| Compound | Symmetry | Functional | Cell volume V (Z = 2) [Å³] | Volume per atom [Å³] |
|---|---|---|---|---|
| Ir1 Mo2 Ni1 | #65 | MACE-MPA-0 (machine-learned potential) | 113.1 | 14.13 |